First-principles data

DFT (r2SCAN) predicts that tetragonal FeNb2NiSn2 in I-42d has a hole mass (in the ab plane) of 1.2 m_e and a hole mass (along c) of 10 m_e.
r²SCAN + SOC gives electrons in Ca2SnS4 in Pnma a highest power factor over relaxation time (300 K) of 10 ×10¹⁰ W/(m K² s), a highest power factor over relaxation time (600 K) of 18 ×10¹⁰ W/(m K² s) and a highest power factor over relaxation time (900 K) of 21 ×10¹⁰ W/(m K² s).
r²SCAN with HSE06 band edges predicts that the Al self-interstitial in monoclinic Al2GaN3 in Cc (growth conditions most conducive to defect formation) has a formation energy with Fermi level in mid gap of 5.67 eV.
DFT (r2SCAN) gives monoclinic IrLa3Sn3 in C2/m a states at Fermi level with spin-orbit coupling of 0.61 per eV per atom.
r²SCAN+rVV10 gives amorphous indium magnesium oxide (In0.92Mg0.08O1.46) (remark: a learned potential made the glass) a density of 6.71 g/cm³.
PET-OMat-S (machine-learned potential) predicts that tetragonal CFeGaZr2 in P4/mmm (remark: not the ground state) has a bulk modulus of 138 GPa.
r²SCAN with HSE06 band edges predicts that a vanadium substitutional on Ge in KTP-type GeKO5P (Wyckoff position 4a (0.13, 0.5, 0.56)) (remark: further charges may be stable) has a zero phonon line (electron capture at charge +1) of 3.30 eV, a relaxation energy (electron capture at charge +1) of 0.97 eV, a mean phonon energy (electron capture at charge +1) of 98 meV, a lower bound on the Huang Rhys factor (electron capture at charge +1) of 9.9, a classical barrier to nonradiative capture (electron capture at charge +1) of 1.40 eV and an emission peak if radiative (electron capture at charge +1) of 2.33 eV.
DFT (r2SCAN) gives orthorhombic AgAsNb4O13 in Cmcm an electrons per atom (filled shells, As 4p) of 1.2, a band centre from the valence band top (filled shells, As 4p) of -5.69 eV, an electrons per atom (filled shells, O 2p) of 4.8 and a band centre from the valence band top (filled shells, O 2p) of -2.77 eV.
DFT (r2SCAN) predicts that trigonal IrO8SrV2 in P-3m1 has a net magnetic moment of 0.00 μB per atom.
hybrid DFT (HSE06) predicts that Tl2CaP4O12 in I-4 has a computed band gap of 5.55 eV.
r²SCAN+rVV10 gives trigonal Br9CdCs3Hg2 in P-3m1 a states at the Fermi level per eV per atom of its element (Hg 5d) of 0.038, a states at the Fermi level per eV per atom of its element (Cd 4d) of 0.012 and a states at the Fermi level per eV per atom of its element (Br 4p) of 0.063.
DFT (r2SCAN) gives orthorhombic NiSnY in Pnma a mean on site force constant (Y) of 101 N/m, a mean on site force constant (Ni) of 80 N/m and a mean on site force constant (Sn) of 143 N/m.
vdW-DF-C09 predicts that FePd2Ni in P2/m (at 8 GPa) has a net magnetic moment of 1.07 μB per atom.
r²SCAN+rVV10 with HSE06 band edges gives Pd (111) on top of CaF2 (111) (fluorite type) an electron barrier of 4.48 eV.
DFT (r2SCAN) predicts that ThVO4Br in C2/m has a volume of 17.9 Å³ per atom.
DFT (r2SCAN) predicts that sphene (CaO5SiTi) in C2/c has a nearest neighbours (Si–O) of 1.63 Å, a nearest neighbours (Ti–O) of 1.86 Å and a nearest neighbours (Ca–O) of 2.26 Å.
DFT (r2SCAN) gives orthorhombic Ge4La3Ni2Pt2 in Immm a mean Bader charge (La) of 1.62 e, a mean Bader charge (Ni) of -0.35 e, a mean Bader charge (Pt) of -1.29 e and a mean Bader charge (Ge) of -0.40 e.
DFT (r2SCAN) predicts that Lu2Ni3B6 in Cmmm has an electrons per atom (filled shells, B 2p) of 2.6 and a band centre from the Fermi level (filled shells, B 2p) of -4.51 eV.
DFT (r2SCAN) predicts that monoclinic InPd8Sb2 in C2/m has a reflectance (450 nm) of 53 %, a reflectance (550 nm) of 58 %, a reflectance (633 nm) of 59 % and a reflectance (650 nm) of 60 %.
r²SCAN shifted to the HSE06 gap + SOC gives orthorhombic Ca5Po4Se in Immm a refractive index at long wavelengths of 2.59, an electronic permittivity of 6.69, a refractive index at 589 nm of 2.92, a birefringence at long wavelengths of 0.010, a birefringence at 589 nm of 0.022 and an onset of direct absorption at 1 per μm of 2.41 eV.
hybrid DFT (HSE06) predicts that tetragonal Ag2AsInS4 in I-4 has a volume of 24.8 Å³ per atom.
hybrid DFT (HSE06) predicts that a C substitutional on O in amorphous La2Hf2O7 (remark: this method failed its lab check; a learned potential made the glass) has a standard deviation over sites of the transition level above valence band (+2/+1) of 0.25 eV, a standard deviation over sites of the transition level above valence band (+1/0) of 0.33 eV, a standard deviation over sites of the transition level above valence band (0/-1) of 0.55 eV, a standard deviation over sites of the transition level above valence band (-1/-2) of 0.33 eV, a standard deviation over sites of the transition level above valence band (+1/-1) of 0.38 eV and a standard deviation over sites of the transition level above valence band (0/-2) of 0.40 eV.
r²SCAN + SOC predicts that CdSnAsP in R3m (remark: The undoped crystal's own electrons and holes change the coefficient by 10 μV/K or more up to 10²⁰ per cm³ at 300 K, up to 10²⁰ at 600 K and up to 10²⁰ at 900 K, and the second set's often at heavier doping and lower temperature too. Those values, of which some even have their sign reversed, hang on the overlap, and on giving electrons and holes the same relaxation time. r2SCAN can close a real gap. HSE06 gives these bands a gap of 0.05 eV) has a undoped Seebeck coefficient (a, 300 K) of -34 μV/K, a undoped Seebeck coefficient (a, 600 K) of -37 μV/K, a undoped Seebeck coefficient (a, 900 K) of -47 μV/K, a undoped Seebeck coefficient (c, 300 K) of -14 μV/K, a undoped Seebeck coefficient (c, 600 K) of -29 μV/K and a undoped Seebeck coefficient (c, 900 K) of -86 μV/K.
DFT (r2SCAN) predicts that orthorhombic Cr3KS3 in Fmmm has a largest atomic moment of 2.97 μB, a magnetisation of 0.00 T, a size of the spin polarisation at Fermi level of 0.00 % and a lead of parallel spins over the best other order of -425 meV per magnetic atom.